B<sub>2</sub>Cu<sub>2</sub>Pt<sub>4</sub>S<sub>10</sub>Si [P222<sub>1</sub>, #17] (temperature: 300) was studied in Boltzmann equation in r2SCAN, where its r2SCAN average phonon linewidth-to-frequency ratio at 300 K equals 0.9 % and its fraction of the phonon thermal conductivity carried by interband tunneling at 300 K (r2SCAN BTE) equals 2.02 %.